DFT results

DFT-PBEsol predicts that tetragonal CrPt6Sb (chromium platinum antimonide) [P4/mmm, tetragonal] has a net magnetic moment of 3.45 μB per formula unit.

r2SCAN+rVV10 predicts that monoclinic Ni3GaAs3 (nickel gallium arsenide) [Cm, monoclinic] has a magnetic moment per formula unit of 0.00 μB.

rev-vdW-DF2 predicts that orthorhombic stannous bromide [Pnma, orthorhombic] has a net magnetic moment of 0.00 μB per formula unit.

r2SCAN+U gives Na2YMoF8 [P2/m] a total spin moment of 0.00 μB/formula unit.

DFT-HSE06 predicts that monoclinic As3 Bi1 O6 [Pc, monoclinic] has a magnetic moment per formula unit of 0.00 μB.

DFT-r2SCAN gives monoclinic UCuSb2 (uranium copper antimonide) [P2_1/m, monoclinic] a net magnetic moment of 2.65 μB/formula unit.

r2SCAN+rVV10 gives orthorhombic RbLiCu2I4 (rubidium lithium copper iodide) [I222, orthorhombic] a magnetic moment of 0.00 μB/formula unit.

DFT-PBEsol gives double perovskite LiLa2RuO6 (remark: other calculations of this phase find no net moment) a magnetic moment per formula unit of 3.00 μB.

r2SCAN+rVV10 predicts that rhombohedral Li3Zn2Co3O8 (lithium zinc cobalt oxide) [R-3m, rhombohedral] has a total spin moment of 0.00 μB/formula unit.

DFT (LDA) predicts that trigonal RuCo6Ag3 intermetallic [P3m1, trigonal] (remark: another spin order may be lower) has a net moment of 8.59 μB/formula unit.

DFT-r2SCAN predicts that monoclinic B1 Co1 O3 [P2_1/c, monoclinic] has a net moment of 0.00 μB/formula unit.

DFT-r2SCAN gives rhombohedral potassium niobium oxide a net moment m per formula unit of 0.00 μB.

r2SCAN+rVV10 predicts that MgCdIn2 [F-43m] has a net moment of 0.00 μB/formula unit.

DFT-r2SCAN gives tetragonal lead ferrotantalate [I4/m, tetragonal] (remark: not the ground state) a magnetic moment per formula unit of 5.0 μB.

BEEF-vdW predicts that MnMo [P4/nmm] (remark: not the ground state) has a magnetic moment of 1.43 μB/formula unit.

DFT-PBE predicts that Ag3VO4 [I-42m] has a net moment per formula unit of 0.00 μB.

HSE06+D3 predicts that trigonal calcium diiodide [P-3m1, trigonal] has a net magnetic moment of 0.00 μB per formula unit.

DFT-r2SCAN gives monoclinic Ta3Ni4P4 (tantalum nickel phosphide) [Pm, monoclinic] a net moment m per formula unit of 0.00 μB.

DFT-PBEsol predicts that Ru2Ni3Ag3 [Pmm2] (remark: another spin order may be lower) has a net moment m per formula unit of 5.00 μB.

rev-vdW-DF2 predicts that trigonal Pt3 Se6 Te2 V1 [P3m1, trigonal] (remark: another spin order may be lower) has a total magnetic moment per formula unit of 1.55 μB.

DFT-r2SCAN predicts that triclinic Ca1 F1 Na1 O10 Si4 Sr1 [P-1, triclinic] has a net moment m per formula unit of 0.00 μB.

rev-vdW-DF2 predicts that trigonal Br2 Ge2 I2 Pd1 Te2 [P-3m1, trigonal] has a magnetic moment per formula unit of 0.00 μB.

BEEF-vdW predicts that MnAg4Sn [R3m] has a magnetic moment of 0.00 μB per formula unit.

DFT-HSE06 gives orthorhombic CaW2O6 (calcium tungsten oxide) [Pnma, orthorhombic] (remark: the magnetic order is undecided) a net moment per formula unit of 1.00 μB.